When tetragonal AlPt7Sr2As3 (space group I-4m2, No. 119) is calculated with DFT-r2SCAN, the permittivity at 633 nm (ε1) is -0.40 and the permittivity at 633 nm (ε2) is 19. When orthorhombic RhY2Si3 (space group Fmmm, No. 69) is calculated with DFT-r2SCAN, the permittivity at 633 nm (ε1) is 4.0 and the permittivity at 633 nm (ε2) is 18. When trigonal Cu2EuBaSb2 (space group P-3m1, No. 164) is calculated with r2SCAN+rVV10, the permittivity at 633 nm (ε1) is 17 and the permittivity at 633 nm (ε2) is 20. We ran DFT-r2SCAN on Zr3Ga3Al (space group C2/m) and found that its permittivity at 633 nm (ε1) is 3.9 and its permittivity at 633 nm (ε2) is 18. When tetragonal ZnPt4Y2Ge3 (space group P-4m2, No. 115) is calculated with DFT-r2SCAN, the permittivity at 633 nm (ε1) is -3.9 and the permittivity at 633 nm (ε2) is 11. When TaV5Mo4 (space group P4/mmm) is calculated with DFT-r2SCAN, the permittivity at 633 nm (ε1) is 0.08 and the permittivity at 633 nm (ε2) is 27. We ran DFT-r2SCAN on rhombohedral Zn15Au2Sc2 (space group R-3m, No. 166) and found that its permittivity at 633 nm (ε1) is -1.1 and its permittivity at 633 nm (ε2) is 20. When Ac2AuO2 (space group I4/mmm) is calculated with DFT-r2SCAN, the permittivity at 633 nm (ε1) is 2.8 and the permittivity at 633 nm (ε2) is 0.28. We ran DFT-r2SCAN on hexagonal Al3CoNb3Ge2 (space group P-62m, No. 189) and found that its permittivity at 633 nm (ε1) is 4.4 and its permittivity at 633 nm (ε2) is 24. We ran DFT-r2SCAN on SrPd3Sn (space group Imma) and found that its permittivity at 633 nm (ε1) is 0.44 and its permittivity at 633 nm (ε2) is 15. We ran DFT-r2SCAN on monoclinic Al3Mg2Si2 (space group C2/m, No. 12) and found that its permittivity at 633 nm (ε1) is -20 and its permittivity at 633 nm (ε2) is 38. When tetragonal CuPd4Ba2Ge3 (space group P-4m2, No. 115) is calculated with DFT-r2SCAN, the permittivity at 633 nm (ε1) is -5.2 and the permittivity at 633 nm (ε2) is 11. When tetragonal GaCu2YGe (space group P4/nmm, No. 129) is calculated with DFT-r2SCAN, the permittivity at 633 nm (ε1) is 0.98 and the permittivity at 633 nm (ε2) is 13. We ran DFT-r2SCAN on fcc holmium and found that its permittivity at 633 nm (ε1) is -3.5 and its permittivity at 633 nm (ε2) is 17. When cubic CuTlFr2Br6 (space group Fm-3m, No. 225) is calculated with r2SCAN+rVV10, the permittivity at 633 nm (ε1) is 0.05 and the permittivity at 633 nm (ε2) is 0.91. When hexagonal aluminum (space group P-62m, No. 189) is calculated with DFT-r2SCAN, the permittivity at 633 nm (ε1) is -60 and the permittivity at 633 nm (ε2) is 17. We ran DFT-r2SCAN on trigonal GaZnAg2Mg (space group P3m1, No. 156) and found that its permittivity at 633 nm (ε1) is -0.63 and its permittivity at 633 nm (ε2) is 27. When tetragonal Nb2Ta2SrO6 (space group P4/mmm, No. 123) is calculated with DFT-r2SCAN, the permittivity at 633 nm (ε1) is 8.1 and the permittivity at 633 nm (ε2) is 7.9. When Y2ZnGa3 (space group Pmm2) is calculated with DFT-r2SCAN, the permittivity at 633 nm (ε1) is -0.22 and the permittivity at 633 nm (ε2) is 13. When Ga2CrTe4 (space group P-3m1) is calculated with r2SCAN+rVV10, the permittivity at 633 nm (ε1) is 8.5 and the permittivity at 633 nm (ε2) is 5.3. We ran DFT-r2SCAN on ε1-copper germanide (space group Pmmn, No. 59) and found that its permittivity at 633 nm (ε2) is 15. We ran DFT-r2SCAN on tetragonal Bi2Pd4Ca (space group P4_2/mnm, No. 136) and found that its permittivity at 633 nm (ε1) is -9.4 and its permittivity at 633 nm (ε2) is 18. When hexagonal In3RhMg3Ge2 (space group P-62m, No. 189) is calculated with DFT-r2SCAN, the permittivity at 633 nm (ε1) is -0.61 and the permittivity at 633 nm (ε2) is 30. When orthorhombic MoHfN2 (space group Pnma, No. 62) is calculated with DFT-r2SCAN, the permittivity at 633 nm (ε1) is 13 and the permittivity at 633 nm (ε2) is 12. We ran DFT-r2SCAN on cubic Pd3Zr (space group Pm-3m, No. 221) and found that its permittivity at 633 nm (ε1) is 33 and its permittivity at 633 nm (ε2) is 36. We ran DFT-r2SCAN on Ba2Sr3Al5Sn (space group P-6m2) and found that its permittivity at 633 nm (ε1) is 0.52 and its permittivity at 633 nm (ε2) is 22. We ran DFT-r2SCAN on cubic AlRh2Mg (space group Fm-3m, No. 225) and found that its permittivity at 633 nm (ε1) is -3.6 and its permittivity at 633 nm (ε2) is 16. We ran DFT-r2SCAN on tetragonal Mg2ScBa (space group P4/mmm, No. 123) and found that its permittivity at 633 nm (ε1) is -4.6 and its permittivity at 633 nm (ε2) is 13. When tetragonal AlZnPt2Ca (space group I-4m2, No. 119) is calculated with DFT-r2SCAN, the permittivity at 633 nm (ε1) is -7.4 and the permittivity at 633 nm (ε2) is 15. When monoclinic Al3Zn3Ag2 (space group C2/m, No. 12) is calculated with DFT-r2SCAN, the permittivity at 633 nm (ε1) is -17 and the permittivity at 633 nm (ε2) is 29. We ran DFT-r2SCAN on Rh2IrZn (space group P4/mmm) and found that its permittivity at 633 nm (ε1) is -13 and its permittivity at 633 nm (ε2) is 38. We ran DFT-r2SCAN on orthorhombic Ga9Rh2Sc3 (space group Immm, No. 71) and found that its permittivity at 633 nm (ε1) is 6.9 and its permittivity at 633 nm (ε2) is 28.